crystal, case, theory, remark, electron barrier [eV], hole barrier [eV]
monoclinic CuAl(001)/cubic RbGeI₃(110), -, r²SCAN+rVV10 with HSE06 band edges, this method failed a lab check: a barrier's change between two metals on one substrate, 1.01, -0.649
Fm-3m Pd(111) on Pnma BiCuS2(001), -, r²SCAN+rVV10 with HSE06 band edges, this method failed a lab check: a barrier's change between two metals on one substrate, 0.394, 0.808
Pt in place of Ti at the interface of TiSi(001) on Si(111), 1.95×10¹⁴ per cm², HSE, another sort of site lies lower; an idealized interface; the same calculation in r2SCAN failed its lab check, 0.80, 0.35
film of La₀.₆Ga₀.₄O₁.₅ on 1L WS₂, -, r²SCAN with hybrid band edges, a learned potential made the glass; this method failed its lab check, 2.59, 0.679
cubic ScSe(100)/cubic Rb₂S(111), -, r²SCAN+rVV10 with HSE06 band edges, this method failed a lab check: a barrier's change between two metals on one substrate, 1.81, 1.15
monolayer SnSe2 on HfN(100), -, r²SCAN+rVV10 with HSE06 band edges, "the sheet didn't stay whole; this method failed a lab check: a barrier's change between two contacts, against spectra", 0.0561, 1.38
YGa–AlSb(001) interface, -, r²SCAN with HSE06 band edges, this method failed its lab check, 0.65, 0.92
monolayer MoTe2 on Pt(111), -, r²SCAN+rVV10 with HSE06 band edges, "this method failed a lab check: a barrier's change between two contacts, against spectra", 0.862, 0.514